compound, symmetry, theory, remark, result
Cl, R3̄m, rVV10, -, conventional cell volume (hexagonal axes) 166.9 Å³; number of atoms in the cell 6; volume per atom 27.82 Å³
Ba₂As, Fm3̄m, DFT (r2SCAN), -, unit-cell volume (Z = 4) 482.7 Å³; volume per atom 40.23 Å³
Pd₃La₄O₁₀, I4/mmm, DFT (PBEsol), -, volume of the conventional unit cell 448.4 Å³; number of formula units Z 2
ordered In₀.₂₅Al₀.₇₅P, Pmm2, DFT (PBEsol), -, volume of the unit cell (8 atoms) 172.5 Å³; volume per atom 21.56 Å³
LiMn6Sn6, P6/mmm, DFT (r2SCAN), -, unit cell volume 252.2 Å³; number of atoms in the cell 13
VMoSe3Te, P3m1, rVV10, -, cell volume (6 atoms) 134.3 Å³
D022 Al₃V, -, DFT (PBEsol), -, cell volume 115.9 Å³; number of formula units Z 2; volume per atom 14.49 Å³
NbNaS₂, P6₃/mmc, PET-OMAD-S (machine-learned potential), -, volume of the unit cell 140.3 Å³; number of atoms in the cell 8
ordered GaAs₀.₈Sb₀.₂, R3m, DFT (r2SCAN), -, "cell volume V (hexagonal axes, 30 atoms) 718.5 Å³; volume per atom 23.95 Å³"
Ba₇Ga₂P₆O₂₄, R3, DFT (r2SCAN), -, "unit cell volume (hexagonal axes, 117 atoms) 1877 Å³; volume per atom 16.04 Å³"
Cd₃Sn₂S₂Se₃, R3m, DFT (PBEsol), -, unit-cell volume (hexagonal axes) 684.9 Å³; number of atoms in the cell 30
β-Ga₂O₃, C2/m, DFT (PBE), -, cell volume (Z = 4) 221.9 Å³
CuSrBaAsO, Cm, DFT (PBEsol), -, volume of the unit cell (Z = 8) 887.0 Å³; volume per atom 22.18 Å³
Ni₂AgO₄, P2/m, DFT (r2SCAN), -, cell volume 82.32 Å³; number of atoms in the cell 7
α-FePO₄, -, PET-OMat-S (machine-learned potential), not the ground state, cell volume (Z = 3) 270.5 Å³
rock-salt CaSe, -, DFT (PBE), -, unit cell volume 212.6 Å³; number of atoms in the cell 8
CuK₄RbSb₂, R3̄m, hybrid DFT (HSE06), -, unit cell volume (hexagonal axes) 885.1 Å³; number of atoms in the cell 24; volume per atom 36.88 Å³
ZnMnTe2, P-4m2, DFT (r2SCAN), -, cell volume 119.8 Å³; number of atoms in the cell 4
GaCuHf₂, Fm3̄m, vdW-DF3-opt2, -, volume of the conventional unit cell (Z = 4) 273.1 Å³
Ac₂PH₂Cl, P3̄m1, DFT (r2SCAN), -, volume of the unit cell (Z = 1) 128.2 Å³; volume per atom 21.36 Å³
HgCu₂Cs₃F₉, C2, r2SCAN+U, -, volume of the conventional unit cell 501.3 Å³; number of atoms in the cell 30
fluorite-type SrCl₂, Fm3̄m, vdW-DF-C09, -, conventional cell volume 333.2 Å³; number of formula units Z 4
CoSe, P6₃/mmc, DFT (PBE), -, cell volume 58.56 Å³; number of formula units Z 2
MgGeP2, I-42d, DFT (LDA), -, cell volume (16 atoms) 342.2 Å³